DFT results

crystal	symmetry	theory	result
CH4N3Rb	Pnma	r²SCAN+rVV10 and r²SCAN	hole Frohlich coupling 7.29; mean longitudinal polar phonon 32 meV
erbium gallium sulfide Er3GaS6	#36	r2SCAN	hole Frohlich coupling 1.55; hole polaron binding 57 meV; hole polaron mass 0.94 m_e; mean longitudinal polar phonon 36 meV
Cs2CrO4	Pnma	r2SCAN	hole Frohlich coupling 16.6; mean longitudinal polar phonon 24 meV
Sr3ZnPtO6	R-3c	r2SCAN	hole Frohlich coupling 3.83; hole polaron binding 199 meV; hole polaron mass 5.1 m_e; mean longitudinal polar phonon 49 meV
cesium zinc hydride Cs3ZnH5	#140	r2SCAN	hole Frohlich coupling 3.65; hole polaron binding 175 meV; hole polaron mass 1.8 m_e; mean longitudinal polar phonon 46 meV
Sr2MgBi2 intermetallic	#36	r²SCAN+rVV10 and r²SCAN	hole Frohlich coupling 0.731; hole polaron binding 13 meV; mean longitudinal polar phonon 18 meV
cobalt tin selenide Co4SnSe8	#216	r2SCAN	hole Frohlich coupling 0.105; hole polaron binding 2.9 meV; mean longitudinal polar phonon 27 meV
lanthanum hafnium fluoride LaHfF7	#4	r2SCAN	hole Frohlich coupling 26.0; mean longitudinal polar phonon 49 meV
La6Al2GeS14	#143	r2SCAN	hole Frohlich coupling 1.85; hole polaron binding 64 meV; hole polaron mass 1.2 m_e; mean longitudinal polar phonon 33 meV
scandium gallium oxide Sc3GaO6	#36	r2SCAN	hole Frohlich coupling 2.93; hole polaron binding 238 meV; hole polaron mass 3.2 m_e; mean longitudinal polar phonon 78 meV
Ba2SiSe5	#8	r²SCAN+rVV10 and r²SCAN	hole Frohlich coupling 2.91; hole polaron binding 46 meV; hole polaron mass 1.6 m_e; mean longitudinal polar phonon 15 meV
AlSiCN	P3m1	r2SCAN	hole Frohlich coupling 0.904; hole polaron binding 105 meV; hole polaron mass 1.3 m_e; mean longitudinal polar phonon 115 meV
KAsO2	#57	r2SCAN	hole Frohlich coupling 7.88; mean longitudinal polar phonon 48 meV